{"compound": "InKTe2", "space_group": "I-42d", "method": "DFT (PBEsol)", "unit cell volume [Å³]": 621.7, "number of atoms in the cell": 16}
{"compound": "Ni3Cu2Al5", "space_group": "P4/mmm", "method": "DFT (PBEsol)", "cell volume V (10 atoms) [Å³]": 122.5, "volume per atom [Å³]": 12.25}
{"compound": "ordered Ge0.5Sn0.5O", "space_group": "P4/nmm", "method": "DFT-LDA", "unit cell volume [Å³]": 119.1, "number of atoms in the cell": 8, "volume per atom [Å³]": 14.89}
{"compound": "Ta3As5", "space_group": "P4/mmm", "method": "r2SCAN meta-GGA", "unit-cell volume (8 atoms) [Å³]": 136.2}